We ran PBEsol+DMFT on Ir2Ni [I4/mmm] and found that its coefficient of the T-linear term in the electronic heat capacity is 8.883 mJ/(mol K²).
When Cd$_{2}$AuLi$_{2}$ [C2/m] is calculated with r2SCAN, the energy above the hull (EAH) is 7 meV/atom, the atomisation energy per atom is 2.11 eV per atom, the Fermi-level density of states is 0.29 per eV per atom, the bare linear specific-heat coefficient γ$_{b}$ is 3.45 mJ/(mol K²), the density ρ is 8.18 g/cm³ and the SOC-corrected formation energy is -0.371 eV per atom.
We ran r2SCAN on Ir$_{4}$Pr$_{3}$Ge$_{13}$ [Pm$\bar{3}$n] (remark: 4f levels left out) and found that its energy above the hull (EAH) is 86 meV/atom, its Fermi-level density of states is 0.38 per eV per atom, its bare linear specific-heat coefficient γ$_{b}$ is 17.8 mJ/(mol K²), its density ρ is 9.36 g/cm³ and its SOC-corrected formation energy is -0.489 eV per atom.
When Rh$_{2}$SrBaGe$_{2}$ [P4mm] is calculated with r²SCAN+rVV10, the energy above the hull (EAH) is 2 meV/atom, the atomisation energy per atom is 4.74 eV per atom, the Fermi-level density of states is 0.51 per eV per atom, the bare linear specific-heat coefficient γ$_{b}$ is 7.20 mJ/(mol K²) and the density ρ is 6.00 g/cm³.